Within PBEsol, hexagonal ZnWN2 in P63/mmc is found to have a formation energy of -0.42 eV/atom.

Within r²SCAN, orthorhombic Ta4V3WSi16 in P222 is found to have a formation energy of -0.37 eV/atom.

monoclinic La2Ru2RhGe in C2/m was studied in r²SCAN, where its formation energy equals -0.56 eV/atom.

Within r²SCAN+rVV10, Ba3SrS4 in P4/mmm is found to have a formation energy of -2.44 eV/atom.

Within r²SCAN, ZrNb3Co8 in P3m1 is found to have a formation energy of -0.09 eV/atom.

rhombohedral MgY2SiO6 in R-3 was studied in SevenNet-l3i5+D3(BJ) (machine-learned potential), where its formation energy equals -3.23 eV/atom.

Within r²SCAN, c-Si is found to have a formation energy of 0.00 eV/atom.

orthorhombic Zn2AsN3 in Cmc21 was studied in PET-OMAD-S (machine-learned potential), where its formation energy equals -0.04 eV/atom.

Sr2MgPt3Ge4 in P-4m2 was studied in r²SCAN, where its formation energy equals -0.78 eV/atom.

Co5Ge3 in P-62m was studied in r²SCAN, where its formation energy equals 0.02 eV/atom.

Within r²SCAN, cubic RuSn in P213 is found to have a formation energy of -0.04 eV/atom.

Within r²SCAN+rVV10, monoclinic CsBe2GaCl6 in C2/c is found to have a formation energy of -1.61 eV/atom.

Within r²SCAN, K2CdSi in Cmcm is found to have a formation energy of -0.09 eV/atom.

tetragonal Cu2GaBS4 in I-4 was studied in r²SCAN+rVV10, where its formation energy equals -0.58 eV/atom.

tetragonal Ru3Zn in I4/mmm was studied in HSE06, where its formation energy equals 0.19 eV/atom.

C15H12S8 in P21/c was studied in r²SCAN+rVV10, where its formation energy equals 0.07 eV/atom.

orthorhombic Ti2ZnO in Cmcm was studied in r²SCAN, where its formation energy equals -1.47 eV/atom.

Within r²SCAN+rVV10, CuClF4 in P2/c is found to have a formation energy of -1.23 eV/atom.

rhombohedral Nb6Pt7 in R-3m was studied in HSE06, where its formation energy equals -0.55 eV/atom.

rhombohedral SnGe7 in R3 was studied in PBEsol, where its formation energy equals 0.12 eV/atom.

Ti3V3MoFe in R3 (1 + 1 superlattice) was studied in LDA (remark: doubtful: it includes the strain energy of another functional's geometry), where its formation energy equals -0.01 eV/atom.

Within SevenNet-l3i5 (machine-learned potential), trigonal Li2GeF6 in P-31m is found to have a formation energy of -2.75 eV/atom.

Within r²SCAN+rVV10, triclinic C7H9NO6S in P-1 is found to have a formation energy of -0.62 eV/atom.

Within r²SCAN, δ-Ni3Sb is found to have a formation energy of -0.10 eV/atom. As measured, it has a formation enthalpy of -75.3 kJ/mol, or -0.195 eV/atom (δ).

Within PBEsol, trigonal TlCaRhI6 in P312 is found to have a formation energy of -0.93 eV/atom.

Within r²SCAN, AgAl in P21/m is found to have a formation energy of -0.02 eV/atom.

Within r²SCAN, tetragonal Ta4FeRu3 in I4/mmm is found to have a formation energy of -0.31 eV/atom.

3C-SiC in F-43m was studied in r²SCAN, where its formation energy equals -0.30 eV/atom. As measured, it has a formation enthalpy of -65.3 kJ/mol, or -0.338 eV/atom (β, cubic, 298 K).

Within HSE06, Sc2HfGa in P4/mmm is found to have a formation energy of -0.32 eV/atom.

rhombohedral In3Ga2AsSb4 in R3m was studied in LDA, where its formation energy equals -0.12 eV/atom.

Within MACE-MPA-0 (machine-learned potential), monoclinic TaNb4 in C2/m is found to have a formation energy of 0.00 eV/atom.

trigonal Sn25Sb2S51 in P3 was studied in HSE06+D3, where its formation energy equals -0.47 eV/atom.